When BaSr2Mg2Cu2As2P2 [P-31m] is calculated with DFT-HSE06, the conventional cell volume (Z = 3) is 775.8 Å³ and the volume per atom is 23.51 Å³.
We ran rev-vdW-DF2 on trigonal TiZrPtS6 [P3m1, #156] and found that its conventional cell volume is 179.8 Å³, its number of atoms in the cell is 9 and its volume per atom is 19.98 Å³.
We ran DFT-r2SCAN on wurtzite AlP [P63mc] and found that its conventional cell volume (Z = 2) is 81.97 Å³.
When cotunnite-type SrH2 [Pnma] is calculated with DFT-r2SCAN, the conventional cell volume (12 atoms) is 178.1 Å³.
We ran PBEsol+D3(BJ)+U on stannite Cu2ZnGeS4 [I-42m] and found that its conventional cell volume (Z = 2) is 278.4 Å³.
When hexagonal AgMo3Te3 [P63/m, #176] is calculated with DFT-r2SCAN, the conventional cell volume is 366.7 Å³ and the number of formula units Z is 2.
We ran DFT-PBE on Li2LaAs2 [P-3m1] and found that its conventional cell volume is 116.3 Å³ and its number of formula units Z is 1.
We ran DFT-r2SCAN on Pd [Fm-3m] and found that its conventional cell volume (4 atoms) is 59.95 Å³.
We ran DFT (LDA) on rhombohedral RbI [R3m, #160] and found that its conventional cell volume (hexagonal axes, 12 atoms) is 536.2 Å³ and its volume per atom is 44.68 Å³.
When Y3InO6 [R-3] is calculated with r2SCAN0, the conventional cell volume (hexagonal axes, 60 atoms) is 855.6 Å³.
When hexagonal CaCdGeSe3 [P-6, #174] is calculated with DFT-PBE, the conventional cell volume (6 atoms) is 162.8 Å³ and the volume per atom is 27.14 Å³.
We ran PET-OMAD-S (machine-learned potential) on TiZrC2 [P4/mmm] and found that its conventional cell volume is 45.65 Å³, its number of formula units Z is 1 and its volume per atom is 11.41 Å³.